Task: estimate the hybrid DFT (HSE06) result for a lanthanum-on-silicon substitution (La_{Si}) in amorphous Si36.36O45.45N18.18 (site-averaged) (remark: this method missed its lab check in oxides; a learned potential made the glass; HSE06 spreads holes too much in silica).
Answer: vertical level above valence band (charge 0 to -1) 3.09 eV and vertical level below conduction band (charge 0 to -1) 2.39 eV